Computed values

Ba2MgSb2 (Ibam) by r2SCAN+rVV10 → vibrational entropy at 50 K 44.0 J/(mol K), vibrational entropy at 100 K 102.0 J/(mol K), vibrational entropy at 200 K 177.5 J/(mol K), vibrational entropy at 298 K 225.0 J/(mol K), vibrational entropy at 600 K 311.0 J/(mol K), vibrational entropy at 1000 K 374.5 J/(mol K)
Ba4LuRe2O12 (R-3m) by r2SCAN meta-GGA → vibrational entropy at 50 K 49 J/(mol K), vibrational entropy at 100 K 158 J/(mol K), vibrational entropy at 200 K 344 J/(mol K), vibrational entropy at 298 K 486 J/(mol K), vibrational entropy at 600 K 783 J/(mol K), vibrational entropy at 1000 K 1016 J/(mol K)
La4Cu4O4Se3S (P4mm) by r2SCAN meta-GGA → vibrational entropy at 50 K 72 J/(mol K), vibrational entropy at 100 K 202 J/(mol K), vibrational entropy at 200 K 402 J/(mol K), vibrational entropy at 298 K 541 J/(mol K), vibrational entropy at 600 K 806 J/(mol K), vibrational entropy at 1000 K 1008 J/(mol K)
MgPtTaO6 (P42nm) by r2SCAN meta-GGA → vibrational entropy at 50 K 9.9 J/(mol K), vibrational entropy at 100 K 37.8 J/(mol K), vibrational entropy at 200 K 102.6 J/(mol K), vibrational entropy at 298 K 162.9 J/(mol K), vibrational entropy at 600 K 296.1 J/(mol K), vibrational entropy at 1000 K 405.0 J/(mol K)
YPt2Sn (P63/mmc) by r2SCAN meta-GGA → vibrational entropy at 50 K 24.0 J/(mol K), vibrational entropy at 100 K 68.0 J/(mol K), vibrational entropy at 200 K 128.4 J/(mol K), vibrational entropy at 298 K 166.4 J/(mol K), vibrational entropy at 600 K 235.2 J/(mol K), vibrational entropy at 1000 K 286.0 J/(mol K)
Sr4CrMoO8 (C2/m) by r2SCAN+U → vibrational entropy at 50 K 20 J/(mol K), vibrational entropy at 100 K 83 J/(mol K), vibrational entropy at 200 K 213 J/(mol K), vibrational entropy at 298 K 318 J/(mol K), vibrational entropy at 600 K 535 J/(mol K), vibrational entropy at 1000 K 706 J/(mol K)
lithium nitride hydride (Li4NH) (I41/a) by r2SCAN meta-GGA → vibrational entropy at 50 K 1.8 J/(mol K), vibrational entropy at 100 K 11.4 J/(mol K), vibrational entropy at 200 K 43.2 J/(mol K), vibrational entropy at 298 K 76.8 J/(mol K), vibrational entropy at 600 K 159.6 J/(mol K), vibrational entropy at 1000 K 230.4 J/(mol K)
Ca2Co(BO3)2 (C2/m) by r2SCAN+U → vibrational entropy at 50 K 9 J/(mol K), vibrational entropy at 100 K 43 J/(mol K), vibrational entropy at 200 K 123 J/(mol K), vibrational entropy at 298 K 190 J/(mol K), vibrational entropy at 600 K 340 J/(mol K), vibrational entropy at 1000 K 468 J/(mol K)
AgMgNiF6 (C2/c) by r2SCAN+U → vibrational entropy at 50 K 15.3 J/(mol K), vibrational entropy at 100 K 54.9 J/(mol K), vibrational entropy at 200 K 141.3 J/(mol K), vibrational entropy at 298 K 211.5 J/(mol K), vibrational entropy at 600 K 354.6 J/(mol K), vibrational entropy at 1000 K 466.2 J/(mol K)
thulium aluminum borate (TmAl3(BO3)4) (R32) by r2SCAN meta-GGA → vibrational entropy at 50 K 10 J/(mol K), vibrational entropy at 100 K 42 J/(mol K), vibrational entropy at 200 K 136 J/(mol K), vibrational entropy at 298 K 236 J/(mol K), vibrational entropy at 600 K 484 J/(mol K), vibrational entropy at 1000 K 708 J/(mol K)
AgIn4AlTe8 (P-42m) by r2SCAN+rVV10 → vibrational entropy at 50 K 134 J/(mol K), vibrational entropy at 100 K 291 J/(mol K), vibrational entropy at 200 K 500 J/(mol K), vibrational entropy at 298 K 633 J/(mol K), vibrational entropy at 600 K 872 J/(mol K), vibrational entropy at 1000 K 1050 J/(mol K)
LiCa3SbO6 (R-3c) by r2SCAN meta-GGA → vibrational entropy at 50 K 13 J/(mol K), vibrational entropy at 100 K 55 J/(mol K), vibrational entropy at 200 K 152 J/(mol K), vibrational entropy at 298 K 231 J/(mol K), vibrational entropy at 600 K 400 J/(mol K), vibrational entropy at 1000 K 535 J/(mol K)
RuIrF6 (R-3) by r2SCAN meta-GGA → vibrational entropy at 50 K 12.8 J/(mol K), vibrational entropy at 100 K 44.8 J/(mol K), vibrational entropy at 200 K 113.6 J/(mol K), vibrational entropy at 298 K 172.0 J/(mol K), vibrational entropy at 600 K 295.2 J/(mol K), vibrational entropy at 1000 K 393.6 J/(mol K)
Ti4C3N (Pm-3m) by r2SCAN meta-GGA → vibrational entropy at 50 K 1.6 J/(mol K), vibrational entropy at 100 K 12.8 J/(mol K), vibrational entropy at 200 K 56.0 J/(mol K), vibrational entropy at 298 K 103.2 J/(mol K), vibrational entropy at 600 K 216.8 J/(mol K), vibrational entropy at 1000 K 312.8 J/(mol K)
Bi13O20 (I23) by r2SCAN meta-GGA → vibrational entropy at 50 K 155 J/(mol K), vibrational entropy at 100 K 376 J/(mol K), vibrational entropy at 200 K 733 J/(mol K), vibrational entropy at 298 K 997 J/(mol K), vibrational entropy at 600 K 1525 J/(mol K), vibrational entropy at 1000 K 1934 J/(mol K)
SrIrCl6 (C2/c) by r2SCAN+rVV10 → vibrational entropy at 50 K 41.6 J/(mol K), vibrational entropy at 100 K 104.8 J/(mol K), vibrational entropy at 200 K 208.0 J/(mol K), vibrational entropy at 298 K 279.2 J/(mol K), vibrational entropy at 600 K 412.8 J/(mol K), vibrational entropy at 1000 K 513.6 J/(mol K)